Computed values

rVV10 gives Ti3S5Se (Cm, No. 8) (keeping the Hf3S5Se lattice) a softest optical mode frequency at q = 0 (negative if unstable) of -84.13 1/cm.
r2SCAN gives Ag5BrI4 (I4/mmm) a softest optical mode frequency at q = 0 (negative if unstable) of 16.80 1/cm, a one-third of the trace of the high-frequency dielectric tensor of 6.201 and an orientationally averaged refractive index in the long-wavelength limit of 2.490.
HSE06 predicts that CaF2-type nickel disilicide (+1.5% equibiaxial strain in (110)) has a softest optical mode frequency at q = 0 (negative if unstable) of 287.3 1/cm.
PET-OMat-S (machine-learned potential) gives Nb5Hf (C2/m, No. 12) (-0.5% [100] uniaxial strain) a softest optical mode frequency at q = 0 (negative if unstable) of 92.96 1/cm.
PBEsol predicts that CaCdO2 (Pnma) has a softest optical mode frequency at q = 0 (negative if unstable) of -29.75 1/cm.
r2SCAN gives MgCd2SSe2 (P3m1, No. 156) a softest optical mode frequency at q = 0 (negative if unstable) of 58.92 1/cm.
PET-MAD-S 1.6 (machine-learned potential) gives Pb3Zn2Te5 (I-4m2, No. 119) a softest optical mode frequency at q = 0 (negative if unstable) of -29.40 1/cm.
PBEsol predicts that SnGeSiO6 (P312, No. 149) has a softest optical mode frequency at q = 0 (negative if unstable) of 200.2 1/cm.
r2SCAN gives VPt (P4/mmm) (+2% biaxial strain in the (001) plane, other dimensions held) a softest optical mode frequency at q = 0 (negative if unstable) of 157.2 1/cm.
HISS gives Ba2Rh2Zn (R-3m, No. 166) a softest optical mode frequency at q = 0 (negative if unstable) of 24.47 1/cm.
r2SCAN predicts that CaCu2SiS4 (I-42m) has a softest optical mode frequency at q = 0 (negative if unstable) of 67.27 1/cm.
PET-OMAD-S (machine-learned potential) predicts that YAgSe2 (P3m1, No. 156) has a softest optical mode frequency at q = 0 (negative if unstable) of 64.62 1/cm, a direction-averaged lattice contribution to the thermal conductivity at 300 K of 1.066 W/(m K), a lattice thermal conductivity perpendicular to the c axis at 300 K of 1.273 W/(m K), a lattice thermal conductivity in the c direction at 300 K of 0.652 W/(m K) and a κ_l,avg (300 K, no isotope scattering) of 1.068 W/(m K).
PBEsol predicts that PdInSn (P4_2/mmc, No. 131) has a softest optical mode frequency at q = 0 (negative if unstable) of 80.57 1/cm, a phonon-limited in-plane resistivity ρ_ab at 300 K of 9.536 uOhm cm, a c-axis resistivity due to electron-phonon scattering at 300 K of 10.47 uOhm cm, an e-ph coupling constant of 0.351 and an electronic mean free path ℓ at 300 K of 13.75 nm.
PET-MAD-S 1.6 (machine-learned potential) predicts that MoTiSiGe3 (C2, No. 5) has a softest optical mode frequency at q = 0 (negative if unstable) of 114.0 1/cm.
r²SCAN+D3(BJ) predicts that Sr2InO3Cl (P4/nmm, No. 129) (keeping the Ba2InO3Cl lattice) has a softest optical mode frequency at q = 0 (negative if unstable) of -74.43 1/cm, a one-third of the trace of the high-frequency dielectric tensor of 3.438, an orientationally averaged refractive index in the long-wavelength limit of 1.854 and a double refraction (n_e − n_o) of -0.047.
r2SCAN gives anatase-type ZrO2 (I41/amd) a softest optical mode frequency at q = 0 (negative if unstable) of 136.6 1/cm and a lattice thermal conductivity in the c direction at 300 K of 9.172 W/(m K). When ZrO2 (phase not stated) is measured, the thermal conductivity is 2.1 W/(m K) (ceramic, 298 K).
PBEsol predicts that NaInTiF6 (P312, No. 149) has a softest optical mode frequency at q = 0 (negative if unstable) of 44.92 1/cm, a one-third of the trace of the high-frequency dielectric tensor of 2.806 and an orientationally averaged refractive index in the long-wavelength limit of 1.675.
PBEsol gives BaYCuS3 (Cmcm, No. 63) a softest optical mode frequency at q = 0 (negative if unstable) of 61.53 1/cm.
PBEsol gives TaNbAsP (Pc) (+1% biaxial strain in the (010) plane) a softest optical mode frequency at q = 0 (negative if unstable) of 115.1 1/cm.
rVV10 predicts that Cd2Al2S2Se3 (P-3m1, No. 164) has a softest optical mode frequency at q = 0 (negative if unstable) of 35.48 1/cm.
PBEsol gives ZnTe (P42/mnm) a softest optical mode frequency at q = 0 (negative if unstable) of 12.23 1/cm.
PBEsol gives lithium tetrathiophosphate (Li3PS4) (I-42m, No. 121) (keeping the Li3PSe4 lattice) a softest optical mode frequency at q = 0 (negative if unstable) of 82.80 1/cm, a one-third of the trace of the high-frequency dielectric tensor of 3.978, an orientationally averaged refractive index in the long-wavelength limit of 1.994 and a double refraction (n_e − n_o) of 0.040.
PET-OMat-S (machine-learned potential) predicts that In2O3 (Pbcn) (+1.5% biaxial strain in the (010) plane) has a softest optical mode frequency at q = 0 (negative if unstable) of 93.06 1/cm.
r2SCAN gives ordered AlAs0.4Sb0.6 (I-4m2, No. 119) (+2% equibiaxial strain in (001)) a softest optical mode frequency at q = 0 (negative if unstable) of 58.83 1/cm, a direction-averaged lattice contribution to the thermal conductivity at 300 K of 37.70 W/(m K), a lattice thermal conductivity perpendicular to the c axis at 300 K of 44.50 W/(m K) and a κ_l,avg (300 K, no isotope scattering) of 38.92 W/(m K).